First-principles data

| Crystal | Symmetry | Functional | Remark | Energy relative to the composition-weighted average of Hf$_{2}$SnPtSe$_{8}$ and Ti$_{2}$SnPtSe$_{8}$ in their P2/m forms [meV per atom] |
|---|---|---|---|---|
| HfTiSnPtSe$_{8}$ | P2/m, monoclinic | vdW-DF | doubtful: the cell and its end members may not have kept one structure | -1.975 |